{"formula": "plutonium zinc arsenide (PuZn3As3)", "sg": "R-3, no. 148", "xc": "r2SCAN", "energy separation to the next valence band of the same spin [eV]": 0.49}
{"formula": "sodium manganese tin sulfide (Na2Mn2SnS6)", "sg": "C2/m, no. 12", "xc": "r2SCAN", "energy separation to the next valence band of the same spin [eV]": 0.00}
{"formula": "GdOCl", "sg": "P4/nmm", "xc": "r2SCAN", "energy separation to the next valence band of the same spin [eV]": 0.00}
{"formula": "calcium molybdenum oxide (CaMoO3)", "sg": "P-1, no. 2", "xc": "r²SCAN+U", "energy separation to the next valence band of the same spin [eV]": 0.00}
{"formula": "6H-perovskite Ru2YBa3O9", "xc": "r2SCAN", "energy separation to the next valence band of the same spin [eV]": 0.06}
{"formula": "NH4NiMoSe4", "sg": "P1", "xc": "r²SCAN+rVV10", "energy separation to the next valence band of the same spin [eV]": 0.32}
{"formula": "sodium uranium telluride (Na3UTe4)", "sg": "P2/c, no. 13", "xc": "r²SCAN+rVV10", "energy separation to the next valence band of the same spin [eV]": 0.00}
{"formula": "AgBa3Si2O8", "sg": "C2/m, no. 12", "xc": "r2SCAN", "energy separation to the next valence band of the same spin [eV]": 0.08}